Calculated properties

* HfPtSi (F-43m), temperature: 300: DFT-HSE06 BTE-calculated κ_latt in the direction of easiest heat flow at 300 K (DFT-HSE06) 28.05 W/(m·K), average isotopically pure lattice thermal conductivity at 300 K (BTE, HSE06) 29.11 W/(m·K), 4-phonon scattering normalised by total scattering for heat-transporting modes at 300 K (phonon Boltzmann equation, HSE06 hybrid DFT) 5.8 %, κ-weighted median phonon MFP (HSE06, BTE, 300 K) 132.3 nm, κ_lat (a axis, 300 K, HSE06 BTE) 28.05 W/(m·K), b-axis lattice thermal conductivity at 300 K (HSE06, phonon BTE) 28.05 W/(m·K)
* K3 Na1 Si4 (P2_1/c): DFT-r2SCAN formation energy -0.13 eV/atom
* Ag2 As1 O6 V1 (P-1): DFT-r2SCAN shortest V–O bond length 1.62 angstrom, shortest As–O bond length 1.68 angstrom, shortest Ag–O bond length 2.22 angstrom
* (ClOF2)(AsF6) (Pna21): r2SCAN+rVV10 shear elastic modulus 7 GPa, tensile modulus 20 GPa
* In2 Sr3 Zn4 (C2/m): DFT-r2SCAN Re εr at 633 nm wavelength -9.5, imaginary part of the dielectric function at 633 nm 13
* cubic TaC(100)/cubic K2O(111): r2SCAN+rVV10 shortest distance across the interface 3.21 angstrom, interfacial dipole 1.61 eV
* Ni2 Pt8 Rh1 (P-1): DFT-r2SCAN Vzz(Ni) 1.70 ×10²¹ V/m², Ni-site field-gradient asymmetry parameter 0.85, magnitude of the Ni quadrupole coupling constant 6.68 MHz, highest NQR transition frequency for Ni 3.72 MHz, Vzz(Rh) 1.49 ×10²¹ V/m²
* Hf1 N4 Zr3 (Pm-3m): DFT-r2SCAN shortest Hf–N bond length 2.29 angstrom, shortest Zr–N bond length 2.29 angstrom
* Pd1 Si2 Sn1 Sr1 (I4mm): DFT-r2SCAN Sr 4d projected DOS at the Fermi level (states/eV per Sr atom) 0.18, Pd 4d projected DOS at the Fermi level (states/eV per Pd atom) 0.19, Sn 5s projected DOS at the Fermi level (states/eV per Sn atom) 0.033, Sn 5p projected DOS at the Fermi level (states/eV per Sn atom) 0.32, Si 3p projected DOS at the Fermi level (states/eV per Si atom) 0.34
* Br5 Sn2 Tl1 (I4/mcm): DFT-r2SCAN ρ 5.40 g/cm³, E_compound − E_competing phases -11 meV atom⁻¹, cohesive energy 2.79 eV/atom
* Ag1 Pd8 Si2 (Immm): DFT-r2SCAN Pd 4d projected DOS at the Fermi level (states/eV per Pd atom) 0.27, Ag 4d projected DOS at the Fermi level (states/eV per Ag atom) 0.12, Si 3p projected DOS at the Fermi level (states/eV per Si atom) 0.35
* SrZrO3 (Pnma), Pr on Sr's site, in the growth that favours it most: r2SCAN with HSE06 band edges (remark: further charges may be stable) ΔEf(q = +1) with the Fermi energy at the VBM -4.70 eV, ΔEf(q = 0) with the Fermi energy at the VBM 0.60 eV
* HfFe6Zn6 (Immm): DFT-r2SCAN ρλ along the worst axis 20.2 ×10⁻¹⁶ Ω m², spin polarization of the current 73 %
* B4 Mo1 Pu1 (Pbam): DFT-r2SCAN modulus of the Pu atomic spin moment with SO coupling 4.08 μ_B, modulus of the Mo atomic spin moment with SO coupling 0.15 μ_B
* Ag1 In1 P2 Se6 (P-31c): r2SCAN+rVV10 average Bader charge of Ag 0.37 e, average Bader charge of In 1.21 e, average Bader charge of P 0.41 e, average Bader charge of Se -0.40 e
* Ba4 O1 Rb1 Sb3 (I4/mcm): DFT-r2SCAN formation energy -1.55 eV/atom
* Ga4 S7 Sn1 (Pc), native S interstitial (S_i), optimal growth conditions for forming the defect: r2SCAN with HSE06 band edges (remark: further charges may be stable) ΔEf(q = +2) with the Fermi energy at the VBM -0.40 eV, ΔEf(q = +1) with the Fermi energy at the VBM 0.73 eV, ΔEf(q = 0) with the Fermi energy at the VBM 1.70 eV, ΔEf(q = -1) with the Fermi energy at the VBM 3.82 eV, ΔEf(q = -2) with the Fermi energy at the VBM 6.04 eV
* HfTa2WO10 (P4), on the lattice of HfV2WO10: DFT-r2SCAN lowest ω_opt(Γ) (< 0 if imaginary) 58.93 cm-1
* F1 K1 S2 Zr1 (P2_1/m): DFT-r2SCAN hole mass along the b-axis 0.23 m_0, mh* along c 6.8 m_0
* β-ReCl4 (P2/c): r2SCAN+rVV10 mean Re Bader volume 13.0 Å3, mean Cl Bader volume 26.4 Å3
* HfTaNb2S8 (C2/m), sheet, 1 layer: rVV10 formation energy -1.17 eV/atom
* Cu3 Se2 Te2 V1 (Cmm2): DFT-r2SCAN elastic modulus c11 78.2 GPa, elastic modulus c12 22.1 GPa, elastic modulus c13 21.2 GPa, elastic modulus c22 63.4 GPa, elastic modulus c23 20.0 GPa, elastic modulus c33 67.3 GPa
* BaCu2Ge2O7 (Pnma): DFT-r2SCAN bulk modulus B 83 GPa
* F3 Ga1 (Pnma): r2SCAN + spin-orbit coupling r2SCAN+SOC band gap 6.17 eV [measured: F3 Ga1 (R-3c): band gap = 9.8 eV]